First-principles data

| Crystal | Space group | Case | Method | Remark | Specific surface energy [J/m^2] |
|---|---|---|---|---|---|
| Pr2Rh3Ge | R-3m, No. 166 | (10-14) face | DFT-r2SCAN | - | 1.40 |
| Mn2Fe2Co | R-3m, No. 166 | (02-21) face | DFT-r2SCAN | - | 2.09 |
| Cs3Sb2(NO3)3F6 | C2/c, No. 15 | (100) face, top layer O, then O and CsNF | DFT-r2SCAN | - | 0.15 |
| Sr2V3O8 | C2/m | (31-1) surface, ending in O over O and V | r2SCAN+U | - | 0.51 |
| Fe4Ni | I4/m, No. 87 | (312) face | DFT-r2SCAN | - | 2.57 |
| TaV3 | Fm-3m, No. 225 | (110) face | DFT-PBEsol | - | 2.61 |
| Sc4Mg3Si2 | P2/m, No. 10 | (10-2) face | DFT-r2SCAN | - | 1.12 |
| Sc2Se | Pnma | (100) surface, 3.6 Å film | DFT-PBEsol | - | 1.11 |
| CoO2H (cobalt oxide hydroxide) | Pbcn, No. 60 | (120) face, nonmagnetic calculation | r2SCAN+rVV10 | may be polar | 2.02 |
| ZrMnAl | Cmcm, No. 63 | (113) face | DFT-r2SCAN | - | 1.92 |
| Nb8Mn | I4/mmm, No. 139 | (110) face | DFT-r2SCAN | - | 2.15 |
| BaCd2O3 | Imm2 | (100) surface | DFT-r2SCAN | - | 0.71 |